We ran r2SCAN on gadolinium digermanate (No. 92) (remark: the magnetic order is undecided) and found that its magnetic moment per formula unit is 0.00 μB.
We ran r2SCAN on N6YZr4 (No. 12) and found that its magnetic moment per formula unit is 0.00 μB.
We ran r2SCAN on BaHfTe3 (No. 62) and found that its magnetic moment per formula unit is 0.00 μB.
We ran PBEsol+SOC on Rh2MnAl (P4/mmm) (remark: other calculations of this phase find no net moment) and found that its magnetic moment per formula unit is 4.02 μB.
We ran r2SCAN on LiMnC2O6 (R-3) (remark: another spin order may be lower) and found that its magnetic moment per formula unit is 4.0 μB.
We ran r2SCAN+rVV10 on BaLa2Sr2Te6Y (No. 115) and found that its magnetic moment per formula unit is 0.00 μB.
When PdSeO4 (C2/c) is calculated with r2SCAN+rVV10, the magnetic moment per formula unit is 0.00 μB.
When PtPu5Ru2 (No. 140) is calculated with r2SCAN, the magnetic moment per formula unit is 0.00 μB.